HSE gives Cl(O) in non-crystalline Zr–Al–O (18.2 at.% Zr, 18.2 at.% Al and 63.6 at.% O) (average over sites, Fermi level at the valence band maximum, referenced to the Cl2 and O2 molecules) (remark: this method failed its lab check; a learned potential made the glass; the carrier often lies away from the defect) a ΔE_f (charge state 0) of 4.44 eV and a ΔE_f (charge state -1) of 8.86 eV.
r²SCAN gives Nb on Ga's site in amorphous InGaZnO4 (mean over sites, Fermi level at the valence band's top, against bcc Nb and α-Ga) (remark: the same calculation in HSE06 failed its lab check; a learned potential made the glass; only 2 of 6 sites gave a value) a ΔE_f (charge state 0) of -1.58 eV.